First-principles data

Within r2SCAN, SrMg11Au (C2/m) is found to have an imaginary dielectric function ε2 (interband only) at 0.5 eV of 138, an imaginary dielectric function ε2 (interband only) at 0.75 eV of 69, an imaginary dielectric function ε2 (interband only) at 1 eV of 44, an imaginary dielectric function ε2 (interband only) at 1.25 eV of 34, an imaginary dielectric function ε2 (interband only) at 1.5 eV of 26 and an imaginary dielectric function ε2 (interband only) at 2 eV of 15.